DFT results

SrMo5O8 [P21/c] (temperature: 900, bands: hse06) was studied in Boltzmann transport at a constant relaxation time (r²SCAN's bands fitted to HSE06's, with spin-orbit coupling), where its Seebeck coefficient S at 900 K and zero doping equals -222 uV/K.